First-principles data

| Compound | Space group | Method | Remark | Result |
|---|---|---|---|---|
| inverse Heusler Mn2NiGa | F-43m, #216 | r²SCAN | - | magnetic moment 0.42 μB/formula unit |
| Gd3AlTa12O36 | Cm, #8 | r²SCAN | the magnetic order is undecided | net moment per formula unit 7.00 μB |
| Zr2Ti2CrN5 | I4mm, #107 | HSE | not the ground state | magnetic moment 2.65 μB/formula unit |
| Ba2ZnS3 | Pnma, #62 | r2SCAN+rVV10 | - | magnetic moment per formula unit 0.00 μB |
| MoPI | P-6m2, #187 | RPBE | another spin order may be lower | magnetic moment 0.96 μB/formula unit |
| Ac2MgIn | Fm-3m, #225 | r²SCAN | - | total magnetic moment 0.00 μB/formula unit |
| CuZn2GaTe4 | Pmn21, #31 | r²SCAN | - | total spin moment per formula unit 0.00 μB |
| ZrCo2CuB2 | Cmmm, #65 | r²SCAN | - | total magnetic moment 1.05 μB per formula unit |